RuKF4 (space group Cmcm, No. 63) by r2SCAN => enthalpy of formation -2.28 eV per atom
LiSbN2 (space group Pmc21, No. 26) by HSE06 => calculated smallest direct gap 2.26 eV
CoLiRb2F6 (space group P-3m1, No. 164), temperature: 300 by r2SCAN+U => largest principal value of the r2SCAN+U BTE lattice thermal conductivity tensor at 300 K 2.43 W/m-K, r2SCAN+U BTE mean phonon thermal conductivity at 300 K neglecting phonon-isotope scattering 1.61 W/m-K, average frequency-normalised phonon broadening at 300 K at the r2SCAN+U level 4.3 %, relative coherence contribution to the lattice thermal conductivity at 300 K (r2SCAN+U) 14 %, four-phonon contribution to the total scattering rate of heat-carrying phonons at 300 K (BTE, r2SCAN+U) 28 %, phonon mean free path at 50% cumulative lattice thermal conductivity at 300 K (BTE, r2SCAN+U) 4.9 nm
Be2Ir (space group I4/mmm, No. 139) by anisotropic Eliashberg theory in PBEsol => Tc obtained by solving the anisotropic Eliashberg equations 0.3 K
Al5MoWTi (space group P4/mmm, No. 123) by PET-OMat-S (machine-learned potential) => elastic constant C44 75.88 GPa, ν (Hill average) 0.337
Pd2NiO3 (space group P4/mmm, No. 123) by r2SCAN+U => calculated energy band gap 0.00 eV
InScN2 (space group R3m, No. 160) by PBEsol => bulk modulus K 142 GPa
PbMgF6 (space group R3) by r2SCAN+rVV10 => volumetric mass density 4.94 g/cm³, ΔE vs. competing phases 107 meV atom⁻¹, cohesive energy per atom 3.96 eV per atom